- PbSc2SnO6 in R3, rhombohedral: MACE-MPA-0+D3(BJ) (machine-learned potential) lowest optical phonon at the zone centre (negative if imaginary) 86.34 cm⁻¹
- InGa3AsSb3(11-20) surface in R3m, rhombohedral, thickness t = 4.3 Å: HISS (remark: doubtful: this k-mesh is coarse for a metal) surface electron affinity 3.67 eV
- LaNi4Al in Cmmm, orthorhombic: r2SCAN computed band gap 0.00 eV
- CsInSnBr6 in P312, trigonal: r2SCAN+rVV10 energy of formation -1.15 eV/atom
- In8Sn in I4/mmm, tetragonal: r2SCAN mean Bader basin volume (In) 26.1 Å³, mean Bader basin volume (Sn) 28.7 Å³
- delafossite LuAgO2: r2SCAN vibrational free energy (50 K) 50 meV/atom, vibrational free energy (100 K) 46 meV/atom, vibrational free energy (200 K) 29 meV/atom, vibrational free energy (298 K) 4 meV/atom, vibrational free energy (600 K) -112 meV/atom, vibrational free energy (1000 K) -323 meV/atom
- SrAl2Sb2 in R-3m, rhombohedral, temperature: 300 K: r2SCAN+rVV10 cubic forces at classical thermal displacements percent of harmonic 20, four phonon percent of heat carrying phonons scattering 14, tunnelling percent of conductivity 1
- Y2P4O13 in C2221, orthorhombic, temperature: 300 K: r2SCAN lattice thermal conductivity 1.6 W/(m K), isotopically pure lattice thermal conductivity 1.6 W/(m K), lattice thermal conductivity in 100 nm grains 1.3 W/(m K), lattice thermal diffusivity 0.82 mm²/s, isochoric heat capacity 1.92 MJ/(m³ K)
- Sc2AlSi2 in P4/mbm, tetragonal: r2SCAN resistivity rise at 300 K 0.41 % per K, resistivity at 77 K 2.4 μΩ cm, resistivity of 8nm wire along best of three axes at 300 K 45 μΩ cm, current weighted mean free path at 300 K 9.0 nm, Drude lifetime at 300 K 17 fs, electronic thermal conductivity by Wiedemann Franz at 300 K 27 W/(m K)
- TbPO4 in I41/amd, tetragonal: r2SCAN lattice thermal conductivity in its best direction at 300 K by the Boltzmann equation in r2SCAN 19.13 W/(m K), rise in the lattice thermal conductivity in r2SCAN at 300 K with one isotope of each element 0.15 %
- Sc3AuN in C2/c: r2SCAN electrons per atom (filled shells, Sc 3d) 1.8, band centre from the Fermi level (filled shells, Sc 3d) -2.07 eV, electrons per atom (filled shells, Au 5d) 9.5, band centre from the Fermi level (filled shells, Au 5d) -4.88 eV, electrons per atom (filled shells, N 2p) 4.3, band centre from the Fermi level (filled shells, N 2p) -3.99 eV
- SrFeGe in P4/nmm, tetragonal: r2SCAN log moment slope with log volume 0.27, hydrostatic bulk modulus 46.8 GPa